{"formula": "Co7Sc4Si6", "sg": "Im-3m", "xc": "DFT-r2SCAN", "remark": "metallic, and in good metals electrons carry most of the heat", "Pugh's ductility index (B/G)": 1.36, "longitudinal sound velocity vL [km s⁻¹]": 7.48, "transverse wave speed cT [km s⁻¹]": 4.55, "average sound velocity [km s⁻¹]": 5.03, "Debye temperature θD [K]": 634, "minimal lattice thermal conductivity (k_min) [W/(m·K)]": 1.7}
{"formula": "NiTe2", "sg": "Pa-3", "xc": "DFT-r2SCAN", "remark": "metallic, and in good metals electrons carry most of the heat", "Pugh's ductility index (B/G)": 1.11, "longitudinal sound velocity vL [km s⁻¹]": 3.79, "transverse wave speed cT [km s⁻¹]": 2.42, "average sound velocity [km s⁻¹]": 2.66, "Debye temperature θD [K]": 280, "minimal lattice thermal conductivity (k_min) [W/(m·K)]": 0.60}
{"formula": "BaCaMgSr", "sg": "P4mm", "xc": "DFT-r2SCAN", "Pugh's ductility index (B/G)": 2.00, "longitudinal sound velocity vL [km s⁻¹]": 3.10, "transverse wave speed cT [km s⁻¹]": 1.70, "average sound velocity [km s⁻¹]": 1.89, "Debye temperature θD [K]": 157, "minimal lattice thermal conductivity (k_min) [W/(m·K)]": 0.28}
{"formula": "MoO2", "sg": "Fm-3m", "xc": "r²SCAN+U", "Pugh's ductility index (B/G)": 1.62, "longitudinal sound velocity vL [km s⁻¹]": 8.64, "transverse wave speed cT [km s⁻¹]": 5.03, "average sound velocity [km s⁻¹]": 5.58, "Debye temperature θD [K]": 770, "minimal lattice thermal conductivity (k_min) [W/(m·K)]": 2.2}
{"formula": "Sc4Mg5Ni2", "sg": "P2/m", "xc": "DFT-r2SCAN", "remark": "metallic, and in good metals electrons carry most of the heat", "Pugh's ductility index (B/G)": 2.47, "longitudinal sound velocity vL [km s⁻¹]": 5.17, "transverse wave speed cT [km s⁻¹]": 2.65, "average sound velocity [km s⁻¹]": 2.97, "Debye temperature θD [K]": 320, "minimal lattice thermal conductivity (k_min) [W/(m·K)]": 0.76}
{"formula": "Ag2AuCu2Zn2", "sg": "C2/m", "xc": "DFT-r2SCAN", "remark": "metallic, and in good metals electrons carry most of the heat", "Pugh's ductility index (B/G)": 3.70, "longitudinal sound velocity vL [km s⁻¹]": 3.95, "transverse wave speed cT [km s⁻¹]": 1.76, "average sound velocity [km s⁻¹]": 1.99, "Debye temperature θD [K]": 241, "minimal lattice thermal conductivity (k_min) [W/(m·K)]": 0.69}
{"formula": "Sc6CuZn5", "sg": "Cmmm", "xc": "DFT-r2SCAN", "remark": "metallic, and in good metals electrons carry most of the heat", "Pugh's ductility index (B/G)": 1.73, "longitudinal sound velocity vL [km s⁻¹]": 5.46, "transverse wave speed cT [km s⁻¹]": 3.12, "average sound velocity [km s⁻¹]": 3.46, "Debye temperature θD [K]": 392, "minimal lattice thermal conductivity (k_min) [W/(m·K)]": 0.94}
{"formula": "C11H8BrNO3", "sg": "P-1", "xc": "r²SCAN+rVV10", "Pugh's ductility index (B/G)": 2.53, "longitudinal sound velocity vL [km s⁻¹]": 3.47, "transverse wave speed cT [km s⁻¹]": 1.76, "average sound velocity [km s⁻¹]": 1.98, "Debye temperature θD [K]": 268, "minimal lattice thermal conductivity (k_min) [W/(m·K)]": 0.81}
{"formula": "AgPdPt2O6", "sg": "Cmmm", "xc": "DFT-r2SCAN", "remark": "metallic, and in good metals electrons carry most of the heat", "Pugh's ductility index (B/G)": 3.45, "longitudinal sound velocity vL [km s⁻¹]": 5.36, "transverse wave speed cT [km s⁻¹]": 2.45, "average sound velocity [km s⁻¹]": 2.76, "Debye temperature θD [K]": 363, "minimal lattice thermal conductivity (k_min) [W/(m·K)]": 1.1}
{"formula": "C4PtSc3", "sg": "Immm", "xc": "DFT-r2SCAN", "remark": "metallic, and in good metals electrons carry most of the heat", "Pugh's ductility index (B/G)": 1.54, "longitudinal sound velocity vL [km s⁻¹]": 7.37, "transverse wave speed cT [km s⁻¹]": 4.35, "average sound velocity [km s⁻¹]": 4.82, "Debye temperature θD [K]": 630, "minimal lattice thermal conductivity (k_min) [W/(m·K)]": 1.7}
{"formula": "AlSbTi6", "sg": "Amm2", "xc": "DFT-r2SCAN", "remark": "metallic, and in good metals electrons carry most of the heat", "Pugh's ductility index (B/G)": 2.20, "longitudinal sound velocity vL [km s⁻¹]": 6.06, "transverse wave speed cT [km s⁻¹]": 3.22, "average sound velocity [km s⁻¹]": 3.60, "Debye temperature θD [K]": 415, "minimal lattice thermal conductivity (k_min) [W/(m·K)]": 1.0}
{"formula": "AgGa6Sn", "sg": "P-1", "xc": "DFT-r2SCAN", "remark": "metallic, and in good metals electrons carry most of the heat", "Pugh's ductility index (B/G)": 3.64, "longitudinal sound velocity vL [km s⁻¹]": 3.46, "transverse wave speed cT [km s⁻¹]": 1.55, "average sound velocity [km s⁻¹]": 1.75, "Debye temperature θD [K]": 193, "minimal lattice thermal conductivity (k_min) [W/(m·K)]": 0.50}
{"formula": "Ba4NTe2", "sg": "I4/mmm", "xc": "r²SCAN+rVV10", "remark": "metallic, and in good metals electrons carry most of the heat", "Pugh's ductility index (B/G)": 2.77, "longitudinal sound velocity vL [km s⁻¹]": 3.11, "transverse wave speed cT [km s⁻¹]": 1.54, "average sound velocity [km s⁻¹]": 1.72, "Debye temperature θD [K]": 155, "minimal lattice thermal conductivity (k_min) [W/(m·K)]": 0.31}
{"formula": "Al3Sc2Y3", "sg": "Immm", "xc": "DFT-r2SCAN", "remark": "metallic, and in good metals electrons carry most of the heat", "Pugh's ductility index (B/G)": 1.59, "longitudinal sound velocity vL [km s⁻¹]": 5.55, "transverse wave speed cT [km s⁻¹]": 3.25, "average sound velocity [km s⁻¹]": 3.60, "Debye temperature θD [K]": 372, "minimal lattice thermal conductivity (k_min) [W/(m·K)]": 0.81}
{"formula": "MnO8Se2Sr", "sg": "R-3", "xc": "r²SCAN+U", "Pugh's ductility index (B/G)": 2.02, "longitudinal sound velocity vL [km s⁻¹]": 4.63, "transverse wave speed cT [km s⁻¹]": 2.53, "average sound velocity [km s⁻¹]": 2.82, "Debye temperature θD [K]": 354, "minimal lattice thermal conductivity (k_min) [W/(m·K)]": 0.96}
{"formula": "FeInO3", "sg": "R-3", "xc": "r²SCAN+U", "Pugh's ductility index (B/G)": 2.51, "longitudinal sound velocity vL [km s⁻¹]": 6.86, "transverse wave speed cT [km s⁻¹]": 3.50, "average sound velocity [km s⁻¹]": 3.92, "Debye temperature θD [K]": 518, "minimal lattice thermal conductivity (k_min) [W/(m·K)]": 1.5}
{"formula": "AgF6MgRu", "sg": "P-31c", "xc": "DFT-r2SCAN", "Pugh's ductility index (B/G)": 3.35, "longitudinal sound velocity vL [km s⁻¹]": 4.15, "transverse wave speed cT [km s⁻¹]": 1.92, "average sound velocity [km s⁻¹]": 2.16, "Debye temperature θD [K]": 267, "minimal lattice thermal conductivity (k_min) [W/(m·K)]": 0.76}
{"formula": "Ba2CF2O3", "sg": "Pbcn", "xc": "DFT-r2SCAN", "Pugh's ductility index (B/G)": 2.52, "longitudinal sound velocity vL [km s⁻¹]": 4.35, "transverse wave speed cT [km s⁻¹]": 2.22, "average sound velocity [km s⁻¹]": 2.48, "Debye temperature θD [K]": 293, "minimal lattice thermal conductivity (k_min) [W/(m·K)]": 0.77}
{"formula": "HgIn6Te4", "sg": "P-1", "xc": "r²SCAN+rVV10", "remark": "metallic, and in good metals electrons carry most of the heat", "Pugh's ductility index (B/G)": 3.06, "longitudinal sound velocity vL [km s⁻¹]": 2.73, "transverse wave speed cT [km s⁻¹]": 1.30, "average sound velocity [km s⁻¹]": 1.46, "Debye temperature θD [K]": 140, "minimal lattice thermal conductivity (k_min) [W/(m·K)]": 0.30}
{"formula": "Na3O5Os", "sg": "P3_121", "xc": "DFT-r2SCAN", "Pugh's ductility index (B/G)": 2.07, "longitudinal sound velocity vL [km s⁻¹]": 4.15, "transverse wave speed cT [km s⁻¹]": 2.25, "average sound velocity [km s⁻¹]": 2.51, "Debye temperature θD [K]": 317, "minimal lattice thermal conductivity (k_min) [W/(m·K)]": 0.87}
{"formula": "AgAlLaZn2", "sg": "Imm2", "xc": "DFT-r2SCAN", "remark": "metallic, and in good metals electrons carry most of the heat", "Pugh's ductility index (B/G)": 2.51, "longitudinal sound velocity vL [km s⁻¹]": 4.24, "transverse wave speed cT [km s⁻¹]": 2.17, "average sound velocity [km s⁻¹]": 2.43, "Debye temperature θD [K]": 264, "minimal lattice thermal conductivity (k_min) [W/(m·K)]": 0.64}
{"formula": "LiAgSO4", "sg": "I-4", "xc": "DFT-r2SCAN", "Pugh's ductility index (B/G)": 4.38, "longitudinal sound velocity vL [km s⁻¹]": 4.23, "transverse wave speed cT [km s⁻¹]": 1.77, "average sound velocity [km s⁻¹]": 2.00, "Debye temperature θD [K]": 248, "minimal lattice thermal conductivity (k_min) [W/(m·K)]": 0.75}
{"formula": "CoLi3NaO6Te", "sg": "C2", "xc": "r²SCAN+U", "Pugh's ductility index (B/G)": 1.64, "longitudinal sound velocity vL [km s⁻¹]": 6.12, "transverse wave speed cT [km s⁻¹]": 3.55, "average sound velocity [km s⁻¹]": 3.94, "Debye temperature θD [K]": 546, "minimal lattice thermal conductivity (k_min) [W/(m·K)]": 1.6}
{"formula": "CaLaCuTeS2", "sg": "Cmcm", "xc": "r²SCAN+rVV10", "Pugh's ductility index (B/G)": 3.08, "longitudinal sound velocity vL [km s⁻¹]": 3.66, "transverse wave speed cT [km s⁻¹]": 1.74, "average sound velocity [km s⁻¹]": 1.96, "Debye temperature θD [K]": 197, "minimal lattice thermal conductivity (k_min) [W/(m·K)]": 0.45}